DFT results

Ti2GaN (space group P63/mmc, No. 194) by OFR2 => unit-cell volume 101.8 Å³, number of formula units Z 2
NbFeSi (space group P21/m, No. 11) by r²SCAN => unit-cell volume (Z = 6) 248.9 Å³
Ti4TaCo (space group Cmmm, No. 65) by r²SCAN => unit-cell volume 193.0 Å³, number of atoms in the cell 12
SnSSe (space group C2/m, No. 12) by LDA => unit-cell volume (Z = 4) 278.7 Å³
Mn6Co5Pt (space group Immm) by SevenNet-0 (machine-learned potential) => unit-cell volume (Z = 2) 310.2 Å³
Sr3Ru2O7F2 (space group P2/c, No. 13) by r²SCAN => unit-cell volume 359.2 Å³, number of atoms in the cell 28
CuHg2Be2GaTe6 (space group P21, No. 4) by r²SCAN+rVV10 => unit-cell volume 660.5 Å³, number of atoms in the cell 24
AgMn2SbTe4 (space group I-42m, No. 121) by SevenNet-l3i5 (machine-learned potential) (remark: not the ground state) => unit-cell volume (16 atoms) 541.6 Å³
SrHg2As2 (space group P-3m1) by PET-OMAD-S (machine-learned potential) => unit-cell volume 126.6 Å³, number of formula units Z 1
Ti2ZrZn3 (space group P4/mmm, No. 123) by r²SCAN => unit-cell volume (Z = 1) 97.38 Å³
BaNiSTe (space group Pmm2, No. 25) by PET-OMat-S (machine-learned potential) => unit-cell volume (8 atoms) 210.0 Å³, volume per atom 26.25 Å³
Y3AlF12 (space group Im-3m) by SevenNet-l3i5 (machine-learned potential) => unit-cell volume 604.8 Å³, number of atoms in the cell 32
CsTl2(CO3)2 (space group P-1) by r²SCAN => unit-cell volume 198.4 Å³, number of formula units Z 1, volume per atom 18.04 Å³
MgZnSn2O6 (space group R3, No. 146) by PBEsol => unit-cell volume (hexagonal axes, 30 atoms) 341.7 Å³
double perovskite Ba2ScTaO6 (space group Fm-3m) by r²SCAN => unit-cell volume (40 atoms) 558.8 Å³
B2 MnPd by SevenNet-0 (machine-learned potential) => unit-cell volume (2 atoms) 30.60 Å³, volume per atom 15.30 Å³
In4AlN5 (space group Imm2, No. 44) by r²SCAN => unit-cell volume 288.4 Å³, number of formula units Z 2, volume per atom 14.42 Å³
MgZr2Cu (space group P4mm, No. 99) by r²SCAN => unit-cell volume (Z = 1) 79.72 Å³
MnNi (space group P4/mmm, No. 123) by LAK => unit-cell volume 26.50 Å³, number of formula units Z 1
W2TaAl (space group P42/mmc) by PET-OMAD-S (machine-learned potential) => unit-cell volume 126.1 Å³, number of atoms in the cell 8, volume per atom 15.76 Å³
Al4CN2Se (space group I-42m, No. 121) by PBEsol+D3(BJ) => unit-cell volume 205.8 Å³, number of atoms in the cell 16, volume per atom 12.86 Å³
NiCo3 (space group Pm-3m, No. 221) by OFR2 => unit-cell volume (Z = 1) 41.57 Å³, volume per atom 10.39 Å³
Ti3Ag (space group Pm-3n, No. 223) by r²SCAN => unit-cell volume (Z = 2) 133.9 Å³
K2NiCl3F (space group Immm, No. 71) by r²SCAN+U => unit-cell volume 313.6 Å³, number of formula units Z 2
TiNi2Al3 (space group P4/mmm, No. 123) by r²SCAN => unit-cell volume 78.90 Å³, number of formula units Z 1, volume per atom 13.15 Å³
CrRh2 (space group P63/mmc) by PBEsol => unit-cell volume (6 atoms) 76.90 Å³
Sr2Ag4Te3S (space group Amm2, No. 38) by HSE06 => unit-cell volume 530.5 Å³, number of formula units Z 2
GaB2As2Sb (space group P3m1, No. 156) by r²SCAN => unit-cell volume (6 atoms) 109.2 Å³, volume per atom 18.20 Å³
AgBiSbAs5P8 (space group P21/m, No. 11) by r²SCAN => unit-cell volume 834.9 Å³, number of atoms in the cell 32
BaGeO3 (space group R32) by PBE (remark: doubtful) => unit-cell volume (hexagonal axes) 437.0 Å³, number of atoms in the cell 30
Ag3AsBr6 (space group R-3, No. 148) by r²SCAN => unit-cell volume (hexagonal axes) 817.5 Å³, number of formula units Z 3
Sr2Fe2O5 (space group P4/mmm) by r²SCAN => unit-cell volume (Z = 1) 115.8 Å³